We ran r²SCAN shifted to the HSE06 gap + spin-orbit coupling on WMo3Se8 (P-6m2) and found that its calculated E_onset − Eg is 0.36 eV, its E_onset (direct absorption, α = 10/μm) is 2.04 eV, its absorption coefficient at 589 nm from direct transitions is 12 per μm and its ideal solar conversion efficiency of a 0.5 micron thick PV cell without phonon-assisted absorption is 22.1 %.
When neutral Vac_{S} (next to 1 Hf and 2 Re) in HfRe₃S₄Te₄ (R3m) (24-atom cell, from the pure elements) is calculated with r²SCAN, the defect formation enthalpy ΔHf is 3.66 eV.
We ran r²SCAN on Zr₃(AsO₄)₄(O₂)₂ (P1̄) and found that its spacing between the uppermost valence band and the next one of like spin is 0.00 eV.
We ran r²SCAN+U shifted to the HSE06 gap on BaCuCrF₇ (Cc) and found that its long-wavelength index of refraction is 1.55, its high-frequency dielectric constant is 2.39, its real part of the complex refractive index at 589 nm is 1.56, its optical birefringence (λ → ∞) is 0.020, its birefringence at a wavelength of 589 nm is 0.020 and its Abbe coefficient is 66.
When Ba3Pb2(BO3)3Br (C2221) is calculated with r²SCAN, the strongest IR peak position is 1264 1/cm, the integrated intensity of the strongest infrared absorption band is 1806 km/mol, the summed IR intensity ΣI_IR is 13879 km/mol and the maximum polar-mode LO frequency ωLO is 1311 1/cm.
When CsNbO3 (R3m) (on the lattice of TlNbO3) is calculated with PBEsol, the lowest zone-center optical phonon frequency (negative if imaginary) is 173.0 1/cm.
When F_{O} in amorphous Al₂HfO₅ (mean over sites) is calculated with r²SCAN (remark: the same calculation in HSE06 failed its lab check; a learned potential made the glass), the ε(0/+) − Ev is 4.20 eV, the ε(-/0) − Ev is 3.86 eV and the ε(-/+) − Ev is 4.03 eV.
We ran r²SCAN on BaAu₃P (Cmcm) and found that its spectral extent of optical hyperbolicity is 0.00 eV and its ⟨ε2^inter⟩ (800–2500 nm) is 29.
We ran r²SCAN on Ag₃VSe₄ (P4̄3m) and found that its mass per unit volume is 4.90 g/cm3, its signed distance to the hull of all other phases (positive above) is 6 meV/atom and its cohesion energy is 3.32 eV atom⁻¹.
When Sr₂LaTaO₆ (C2/m) is calculated with HSE06+BSE (remark: doubtful), the binding energy E_bind of the lowest momentum-direct exciton is 0.943 eV, the optical gap (lowest bright exciton) is 4.784 eV and the refractive index at 589 nm including excitonic effects is 2.076.
We ran GFN1-xTB (tight binding) on skippenite (Bi2Se2Te) (R-3m) (-0.75% biaxial strain in the (0001) plane) and found that its lowest zone-center optical phonon frequency (negative if imaginary) is 51.21 1/cm.
We ran r²SCAN on Au₆Zn₂Ga (C2/m) and found that its principal EFG component Vzz at the Zn site is 2.04 ×10²¹ V/m², its asymmetry parameter of the electric field gradient at Zn is 0.34, its magnitude of CQ(Zn) is 6.01 MHz, its highest Zn NQR frequency is 1.76 MHz, its principal EFG component Vzz at the Ga site is 7.89 ×10²¹ V/m² and its asymmetry parameter of the electric field gradient at Ga is 0.34.
We ran r²SCAN+rVV10 on Bi2SnO4 (P1) and found that its volume per atom is 16.9 Å³/atom.
We ran HSE06 on Zn₄Se₃SF₄ (P1) and found that its calculated band gap is 2.58 eV.
When the 121Sb Mössbauer spectrum of CaPt5Sb2 (Immm) is calculated with r²SCAN, the Sb Mössbauer isomer shift with respect to InSb is 2.14 mm/s, the Sb Mössbauer quadrupole coupling constant e²qQ is -6.95 mm/s, the principal EFG component Vzz at the Sb site is 15.8 ×10²¹ V/m² and the asymmetry parameter of the electric field gradient at Sb is 0.21.
When Ca₂MnAu₄Ga₃ (P4̄m2) is calculated with r²SCAN, the magnitude of CQ(Mn) is 3.46 MHz and the highest Mn NQR frequency is 1.04 MHz.
We ran r²SCAN + spin-orbit coupling on conduction electrons in Nd₂Zn₆Ge₃ (P6̄2m) (remark: The undoped crystal's own electrons and holes change the coefficient by 10 μV/K or more up to 10²¹ per cm³ at 300 K, up to 10²¹ at 600 K and up to 10²¹ at 900 K, and the second set's often at heavier doping and lower temperature too. Those values hang on the overlap, and on giving electrons and holes the same relaxation time. r2SCAN can close a real gap) and found that its thermopower S with 1e+18 carriers/cm³ at 900 K is -9 μV K⁻¹, its thermopower S with 1e+19 carriers/cm³ at 900 K is -9 μV K⁻¹, its thermopower S with 1e+20 carriers/cm³ at 900 K is -12 μV K⁻¹ and its thermopower S with 1e+21 carriers/cm³ at 900 K is -28 μV K⁻¹.
We ran r²SCAN on CeCoIn₅ (P4/mmm) and found that its E_f is -0.33 eV atom⁻¹.
We ran r²SCAN on Os₄Al₇Ge (P4mm) and found that its shear elastic modulus is 110 GPa and its tensile modulus is 279 GPa.
We ran PET-OMat-S (machine-learned potential) on Cd₃Zn₄Se₇ (R3) and found that its lowest zone-center optical phonon frequency (negative if imaginary) is 49.68 1/cm.
When SrMgSn2 (P4/mmm) is calculated with r²SCAN, the N(EF) is 0.38 per eV per atom.
We ran r²SCAN+U+rVV10 on NiSnF₄ (C2) (remark: has imaginary modes; without LO-TO splitting) and found that its maximum zone-center phonon frequency (no LO-TO splitting) is 530 1/cm.
We ran r²SCAN+rVV10 on the (100) surface of CsSnSe3 (P-1) (ending in Se over CsSnSe, from the bulk band edges) and found that its conduction band minimum below the vacuum level is 4.07 eV.
When chalcopyrite AgInSe2 (I-42d) is calculated with optB86b-vdW, the E_f is -0.35 eV atom⁻¹. In experiments on it, the formation enthalpy is -241.8 kJ/mol.